Computed values

r²SCAN run on Co2Ni4Ga2C (P4/mmm) finished: stiffness matrix element C11 = 364 GPa, stiffness matrix element C12 = 116 GPa, stiffness matrix element C13 = 153 GPa, stiffness matrix element C33 = 279 GPa, stiffness matrix element C44 = 107 GPa, stiffness matrix element C66 = 97.8 GPa